Simulation summary

Within r2SCAN meta-GGA, Fe2NiPt9 (space group P4/mmm, tetragonal) is found to have a size of the spin moment per iron atom with spin-orbit interaction included of 3.53 μB, a size of the spin moment per nickel atom with spin-orbit interaction included of 0.88 μB, a size of the spin moment per platinum atom with spin-orbit interaction included of 0.35 μB and a net spin moment μS from a spin-orbit calculation of 10.69 μB per formula unit.
Within r2SCAN meta-GGA, Li7Pt2 (space group P-31m, trigonal) is found to have a volumetric mass density of 5.240 g/cm3, a nearest-neighbor distance averaged over all atoms of 2.600 angstrom, a length of lattice vector a of 4.884 angstrom, a c-axis lattice parameter of 6.731 angstrom and a mean bond length between the Pt site and its 12 nearest neighbours of 2.705 angstrom.
RbCl3 (space group Pnma) was studied in r2SCAN+rVV10, where its bulk-to-shear modulus ratio equals 2.67, its compressional wave velocity equals 2.91 km/s, its shear-wave speed cs equals 1.45 km/s, its mean sound velocity vm equals 1.63 km/s, its Debye temperature equals 158 K and its κph,min equals 0.34 W m-1 K-1.
TaRuRhIr (space group Pmmm, orthorhombic) was studied in r2SCAN meta-GGA, where its bare Drude plasma energy equals 6.09 eV, its lowest unscreened intraband plasma energy over electric-field directions equals 5.56 eV, its lowest plasmon frequency equals 13.77 eV, its total solar absorptance of an opaque surface equals 38 %, its daylight transmittance of a 10 nm film equals 12 % and its spectral width of the indefinite-permittivity range equals 0.00 eV.
La2Zn3 (space group Cmcm, orthorhombic) was studied in r2SCAN meta-GGA, where its bulk modulus B equals 44 GPa.
monolayer ZnPS3 stacked on monolayer GaSe was studied in r2SCAN+rVV10 with HSE06 band edges (remark: this method failed a lab check: barrier for holes), where its valence band offset ΔEv (positive if lower in ZnPS3) equals 0.380 eV.
Within r2SCAN meta-GGA, Ti3TaSn2 (space group Cmmm) is found to have a spectral width of the indefinite-permittivity range of 0.00 eV and an average interband ε₂ between 800 and 2500 nm of 35.
Within r2SCAN+rVV10, AuTaSbS5 (space group Pm, monoclinic) is found to have a net magnetization of 0.00 μB per atom.
Within DFT (PBEsol), a neutral S vacancy (V_S) (site 2 of 3) in La3CrAlS7 (space group P6_3, hexagonal) (24-atom cell) is found to have a total magnetization of the cell of 8 μB and a largest on-site spin moment of 3.390 μB.
ScZrIr (space group Pnma) was studied in r2SCAN meta-GGA, where its bulk modulus B equals 120 GPa.
C6H10N3O11P2Tb (space group C2/c, monoclinic) was studied in r2SCAN+rVV10, where its effective mass of electrons equals 15.00 m_0.
SrPd2As2 (space group I4/mmm, tetragonal) was studied in r2SCAN meta-GGA, where its TCR at 300 K equals 0.34 % per K, its electrical resistivity at 77 K equals 6.4 μΩ·cm, its 8 nm wire resistivity at 300 K along the best of three axes equals 31 μΩ·cm, its electronic mean free path λ at T = 300 K weighted by contribution to the current equals 5.4 nm, its τ_Drude (300 K) equals 7.0 fs and its electronic heat conductivity λe at 300 K by the Wiedemann–Franz–Lorenz law equals 24 W m-1 K-1.
Within r2SCAN meta-GGA, the (100) facet of chalcopyrite BeSnP2 is found to have a specific surface energy of 0.99 J/m².
Cs2Np2O7 (space group C2/m, monoclinic) was studied in r2SCAN+U, where its avg. Bader vol. (Cs) equals 34.6 Å^3, its avg. Bader vol. (Np) equals 14.8 Å^3 and its avg. Bader vol. (O) equals 16.3 Å^3.
Within HSE06 hybrid DFT, K12SiTe3F10 (space group Pmmm, orthorhombic) is found to have a computed min. direct gap of 3.32 eV, a computed band-gap energy (incl. SOC) of 3.10 eV, a volumetric mass density of 2.85 g/cm3 and an energy relative to competing phases of 16 meV/atom.
Within r2SCAN+rVV10, NaH2I (space group Pmmn) is found to have a closest H–H contact distance of 0.74 angstrom and a shortest Na–I distance of 3.15 angstrom.
Mn2GeI6 (space group P-31m, trigonal) was studied in PBEsol+DMFT, where its maximum PM-phase persistent d-shell moment equals 4.873 μB and its largest instantaneous d-shell magnetic moment equals 4.885 μB.
Within r2SCAN+rVV10, the CuZn(110)–corundum-type Al2O3(11−20) interface (remark: this method failed a lab check: a work of adhesion's change between two substrates) is found to have an ideal work of separation (W_sep) of 1.00 J/m², a metal–substrate work of adhesion Wa (not exceeding 2σ_metal) of 1.00 J/m² and a contact angle of 112 °.
Within r2SCAN meta-GGA, TiNbMo (space group I4mm) is found to have a real part of the dielectric function at 633 nm of -0.45 and a dielectric loss factor ε″ at 633 nm wavelength of 28.
C9H10Cl2N2 (space group P-1, triclinic) was studied in r2SCAN+rVV10, where its effective mass of electrons at an angle of 16° to [01−1] equals 6.9 m_0 and its effective mass of electrons at an angle of 18° to [011] equals 26 m_0.
Within r2SCAN+rVV10, K2Li2CeSe4 (space group C2/m, monoclinic) is found to have a C11 of 64.6 GPa, a C12 of 14.8 GPa, a C13 of 18.1 GPa, a C22 of 69.0 GPa, a C23 of 18.0 GPa and a C33 of 49.0 GPa.
Within r2SCAN meta-GGA, Sr2MgZn4Si3 (space group P-4m2, tetragonal) is found to have a ρλ along the worst axis of 136 ×10⁻¹⁶ Ω m².
amorphous Hf0.6Ga0.4O1.8 on top of monolayer WS2 was studied in r2SCAN with hybrid band edges (remark: a learned potential made the glass; this method failed its lab check), where its conduction band discontinuity (Hf0.6Ga0.4O1.8 relative to WS2) equals 1.293 eV and its valence band discontinuity (hole barrier) equals 2.392 eV.
Within r2SCAN meta-GGA, La8GaAl2 (space group C2/m) is found to have a Ga 4p orbital occupancy per atom of 2.1, a centroid of the occupied Ga 4p PDOS (EF = 0) of -1.46 eV, an Al 3p orbital occupancy per atom of 2.1 and a centroid of the occupied Al 3p PDOS (EF = 0) of -1.37 eV.
Within r2SCAN+rVV10 with HSE06 band edges, the CdZnTe2(001) [zincblende (100)]/rhombohedral GeTe(11-20) interface is found to have a conduction band offset ΔEc (positive if lower in GeTe) of 0.70 eV.
N-type carriers in Ba4CaF10 (space group I4/m, tetragonal) was studied in HSE06+SOC, where its thermopower S with 1e+18 carriers/cm³ at 900 K equals -570 μV/K, its thermopower S with 1e+19 carriers/cm³ at 900 K equals -373 μV/K, its thermopower S with 1e+20 carriers/cm³ at 900 K equals -192 μV/K and its thermopower S with 1e+21 carriers/cm³ at 900 K equals -78 μV/K.
C8H9NO9Zn (space group P-1, triclinic) was studied in r2SCAN+rVV10, where its bulk modulus B equals 28 GPa.
Within HSE06 hybrid DFT, Cs2GeTeS2 (space group C2/m) is found to have a computed band gap of 2.52 eV.
MgNb2B6 (space group P6/mmm, hexagonal) was studied in DFT (PBEsol), where its computed band gap equals 0.00 eV.
Within r2SCAN+rVV10, KDyMgBr6 (space group P-31c, trigonal) is found to have a shortest Mg–Br distance of 2.68 angstrom, a shortest Dy–Br distance of 2.79 angstrom and a shortest K–Br distance of 3.22 angstrom.
YCo2RuC (space group P4/mmm, tetragonal) was studied in r2SCAN meta-GGA, where its C 2p orbital occupancy per atom equals 3.4 and its centroid of the occupied C 2p PDOS (EF = 0) equals -5.51 eV.
Within r2SCAN+U, CaMnSbO6 (space group P-31c, trigonal) is found to have a net magnetization of 0.22 μB per atom.